r2SCAN meta-GGA predicts that Am6ReO12 in R-3 has a total magnetic moment of 37.00 μB/formula unit.